DFT results

tetragonal BLiO$_4$Si in I$\bar{4}$, tetragonal / r2SCAN meta-GGA / unit-cell volume (14 atoms) 131.6 Å³